LaTiSbO6 [P312] by r²SCAN (remark: signs depend on the cell's orientation) -> piezoelectric matrix element d14 (strain-charge form) -4.9 pC/N, piezoelectric matrix element d22 (strain-charge form) -0.2 pC/N